DFT results

TaV2C (Cmcm) by a search for other structures (r²SCAN, from learned potentials' guesses) -> relative energy of the lowest competing CSP structure (this crystal = 0) -24 meV atom⁻¹